First-principles data

r²SCAN gives Sn4Os3O14 [#31] a volume of the conventional unit cell (Z = 2) of 481.3 Å³.
r2SCAN+rVV10 gives HgPtS2 [C2/m] a volume of the conventional unit cell of 171.0 Å³, a number of atoms in the cell of 8 and a volume per atom of 21.38 Å³.
HSE06 gives Ga2GeO5 [Pbam] a volume of the conventional unit cell (32 atoms) of 370.6 Å³.
r²SCAN predicts that CuTlGa3 [#129] has a volume of the conventional unit cell of 199.3 Å³, a number of formula units Z of 2 and a volume per atom of 19.93 Å³.
r2SCAN+U+rVV10 predicts that KSr3Cu4Cl12 [#155] has a volume of the conventional unit cell (hexagonal axes) of 1823 Å³ and a number of formula units Z of 3.
PBEsol predicts that Ru2CoAl4 [#166] has a volume of the conventional unit cell (hexagonal axes) of 294.9 Å³, a number of formula units Z of 3 and a volume per atom of 14.04 Å³.
PBEsol gives chalcopyrite CuInS2 [#122] a volume of the conventional unit cell of 332.4 Å³ and a number of formula units Z of 4.
r²SCAN gives AuIn8 [#139] a volume of the conventional unit cell of 445.7 Å³ and a number of atoms in the cell of 18.
r²SCAN predicts that Zr5C2N3 [#12] has a volume of the conventional unit cell (Z = 2) of 249.6 Å³.
PBEsol predicts that ordered Sn0.6Si0.4 [#44] has a volume of the conventional unit cell of 566.2 Å³ and a number of atoms in the cell of 20.
r²SCAN predicts that ZrW2 [#227] has a volume of the conventional unit cell of 444.5 Å³ and a number of formula units Z of 8.
r²SCAN gives SrCdF4 [Cmcm] a volume of the conventional unit cell (24 atoms) of 417.0 Å³.
r2SCAN+rVV10 gives Te2S3 [#8] a volume of the conventional unit cell of 785.7 Å³, a number of atoms in the cell of 30 and a volume per atom of 26.19 Å³.
PBE predicts that ScAlP2 [#160] has a volume of the conventional unit cell (hexagonal axes) of 281.3 Å³, a number of atoms in the cell of 12 and a volume per atom of 23.44 Å³.
r²SCAN predicts that Ni4Au2Cu2Ag [#8] has a volume of the conventional unit cell (18 atoms) of 234.2 Å³ and a volume per atom of 13.01 Å³.
r²SCAN gives MgCuP [P63mc] a volume of the conventional unit cell of 89.10 Å³ and a number of atoms in the cell of 6.
revPBE predicts that CuI [#63] has a volume of the conventional unit cell (8 atoms) of 224.7 Å³.
MACE-MPA-0 (machine-learned potential) predicts that TiMnFe2 [#123] has a volume of the conventional unit cell (4 atoms) of 49.88 Å³.
GFN1-xTB (tight binding) predicts that SnSi2Ge2 [#8] has a volume of the conventional unit cell of 492.8 Å³ and a number of formula units Z of 4.
r2SCAN+U gives BaFePuO6 [#163] a volume of the conventional unit cell of 287.6 Å³ and a number of atoms in the cell of 18.
LDA predicts that Cu2InGaSe3S [#1] has a volume of the conventional unit cell (8 atoms) of 171.8 Å³ and a volume per atom of 21.47 Å³.
r²SCAN gives CaLa3Co [#12] a volume of the conventional unit cell (20 atoms) of 710.0 Å³ and a volume per atom of 35.50 Å³.
PET-OMat-S (machine-learned potential) gives RhCu [#221] a volume of the conventional unit cell of 26.19 Å³ and a number of atoms in the cell of 2.
r2SCAN+U predicts that NiCrTeO6 [#163] has a volume of the conventional unit cell of 190.6 Å³ and a number of formula units Z of 2.